formula	symmetry	system	theory	remark	magnetization M [μB per atom]
YInN2	Pnma	-	r2SCAN	-	0.00
L12 CrNi3	Pm-3m	+2% uniaxial strain along [001]	WC	-	0.55
NpLaCl6	P-6	-	r2SCAN+rVV10	-	0.00
Pt9VMg2	P4/mmm	-	r2SCAN	-	0.00
Mn4MgS6	P-1	-	r2SCAN	-	0.00
CaFeOSe	Cmc21	-	r2SCAN	-	0.00
AlFeCu2O4	P-3m1	-	r2SCAN+U	-	0.00
Ru34SiO2	P-3m1	-	r2SCAN	-	0.00
Li2BaIrBr8	P2/m	-	r2SCAN+rVV10	-	0.00
Sc2HBr3	C2/m	-	r2SCAN+rVV10	-	0.17
B19 TiPt	Pmma	-	HSE06	in its own antiferromagnetic order	0.00
cubic cadmium(II) fluoride	-	-	r2SCAN	-	0.00